A neutral vacancy on the Se sublattice in Ni3InSnSe2 (R-3m, No. 166) (28-atom cell, from the pure elements) was studied in SevenNet-0 (machine-learned potential), where its formation enthalpy equals 1.6 eV.

Neutral antisite Rh on the Zn sublattice in Rh2ZnB (P21/m, No. 11) (32-atom cell, from the pure elements) was studied in SOGGA11 (remark: doubtful: it includes the strain energy of another functional's geometry), where its formation enthalpy equals 1.2 eV.

Neutral H at an interstitial site in Cd4Hg2Se5Te (P3m1, No. 156) (48-atom cell, from the pure elements) was studied in optB88-vdW (remark: doubtful: it includes the strain energy of another functional's geometry), where its formation enthalpy equals 1.5 eV.

Within r²SCAN, a neutral La vacancy in LaIrGe3 (I4mm) (La-rich) is found to have a formation enthalpy of 4.3 eV.

Within GGA-PBEsol, a neutral vacancy on the P sublattice (next to 3 Ga and 1 In) in InGa5P3As3 (Pmm2, No. 25) (24-atom cell, from the pure elements) is found to have a formation enthalpy of 2.8 eV.

Within r2SCAN+rVV10, a neutral vacancy on the Se sublattice in 3R-molybdenum sulfoselenide (R3m, No. 160) (Se-rich) is found to have a formation enthalpy of 2.7 eV.

Within r²SCAN, a neutral vacancy on the Cu sublattice in Sc4PtCu2Al (R-3m, No. 166) (Cu-rich) is found to have a formation enthalpy of 1.0 eV.

A neutral Ge vacancy (site 10 of 13) in SnGe13C2 (Cm) (48-atom cell, from the pure elements) was studied in rev-vdW-DF2 (remark: doubtful: it includes the strain energy of another functional's geometry), where its formation enthalpy equals -1.5 eV.

Within r²SCAN, a neutral vacancy on the Sc sublattice in Sc2IrO6 (P42/mnm, No. 136) (Sc-rich) is found to have a formation enthalpy of 12.2 eV.

Within r²SCAN, a neutral vacancy on the Sc sublattice in Sc6Ru7Ga16 (Fm-3m, No. 225) (Sc-rich) is found to have a formation enthalpy of 2.3 eV.

Within r²SCAN, neutral interstitial Ca in Ca2CuN2 (I4/mmm, No. 139) (25-atom cell, from the pure elements) is found to have a formation enthalpy of 1.5 eV.

A neutral Ge vacancy in VWGeSi3 (Amm2) (36-atom cell, from the pure elements) was studied in GGA-PBEsol, where its formation enthalpy equals 2.5 eV.

Within r²SCAN, a neutral Y vacancy (site 1 of 2) in Y3Sc4N7 (R-3m) (42-atom cell, from the pure elements) is found to have a formation enthalpy of 9.1 eV.

A neutral vacancy on the Pr sublattice in Pr3UO6Cl3 (P63/m, No. 176) (Pr-rich) was studied in r²SCAN, where its formation enthalpy equals 12.5 eV.

Within GGA-PBEsol, a neutral Ag interstitial in AgSn2InTe4 (P2/m) (32-atom cell, from the pure elements) is found to have a formation enthalpy of 1.0 eV.

Neutral O at an interstitial site in Hg2Zn3Se2Te3 (Cm, No. 8) (30-atom cell, from the pure elements) was studied in HSE, where its formation enthalpy equals -0.1 eV.

Within GGA-PBEsol, neutral H at an interstitial site in Fr2CdSe2 (Ibam, No. 72) (30-atom cell, from the pure elements) is found to have a formation enthalpy of 2.0 eV.

Within r²SCAN, a neutral Mn vacancy (site 1 of 4) in Mn13Si3 (Pm-3m) (32-atom cell, Si-rich) (remark: doubtful: it includes the strain energy of another functional's geometry) is found to have a formation enthalpy of 1.4 eV.

Neutral Li at an interstitial site in Ca4Bi6O13 (Amm2, No. 38) (46-atom cell, from the pure elements) was studied in GGA-PBEsol (remark: doubtful), where its formation enthalpy equals -0.5 eV.

Within r²SCAN, a neutral Ru-on-W antisite in W2RuB2 (P4/mbm) (30-atom cell, from the pure elements) is found to have a formation enthalpy of 0.1 eV.

A neutral vacancy on the O sublattice in Pb8Zr5Ti3O24 (Pm, No. 6) (O-rich) was studied in r²SCAN, where its formation enthalpy equals 4.7 eV.

Within DFT-LDA, a neutral vacancy on the vanadium sublattice in Zr3V2Ge3 (P63/mcm, No. 193) (32-atom cell, from the pure elements) (remark: doubtful: it includes the strain energy of another functional's geometry) is found to have a formation enthalpy of 2.2 eV.

A neutral vacancy on the O sublattice in Zr6NO (R-3, No. 148) (32-atom cell, from the pure elements) was studied in GGA-PBEsol, where its formation enthalpy equals 6.0 eV.

Within rev-vdW-DF2, neutral antisite Au on the Zr sublattice (13-fold site) in Zr6AuSn2 (P31m, No. 157) (27-atom cell, from the pure elements) (remark: doubtful: it includes the strain energy of another functional's geometry) is found to have a formation enthalpy of 1.0 eV.

A neutral vacancy on the Sc sublattice in MgSc2Al9 (P4/mmm, No. 123) (48-atom cell, from the pure elements) was studied in PET-MAD-S 1.6 (machine-learned potential), where its formation enthalpy equals 2.6 eV.

A neutral Ir vacancy (9-fold site) in ScTiIr (P31m) (27-atom cell, from the pure elements) was studied in rev-vdW-DF2 (remark: doubtful: it includes the strain energy of another functional's geometry), where its formation enthalpy equals 4.3 eV.

Within DFT-LDA, a neutral vacancy on the S sublattice (site 2 of 4) in Cd4HgS4Se (Cm, No. 8) (30-atom cell, from the pure elements) is found to have a formation enthalpy of 2.8 eV.

Within r2SCAN+D4+SOC, a neutral vacancy on the S sublattice in Se2S (P21, No. 4) (48-atom cell, S-rich) (remark: doubtful: it includes the strain energy of another functional's geometry) is found to have a formation enthalpy of 1.2 eV.

Neutral antisite Cr on the Sc sublattice in ScIn2CrS6 (R3, No. 146) (40-atom cell, from the pure elements) was studied in MS-PBEl (remark: doubtful: it includes the strain energy of another functional's geometry), where its formation enthalpy equals 3.0 eV.

Within vdW-DF-C09, a neutral vacancy on the Pb sublattice in Sc2Pd2Pb (P4/mbm, No. 127) (30-atom cell, from the pure elements) (remark: doubtful: it includes the strain energy of another functional's geometry) is found to have a formation enthalpy of 2.5 eV.

A neutral vacancy on the Pt sublattice (5-fold site) in La2Pt3AuAl4 (P-4m2, No. 115) (40-atom cell, from the pure elements) was studied in r²SCAN, where its formation enthalpy equals 3.4 eV.

Within r²SCAN, a neutral vacancy on the La sublattice in LaY2AlC (P4/mmm, No. 123) (40-atom cell, from the pure elements) is found to have a formation enthalpy of 3.6 eV.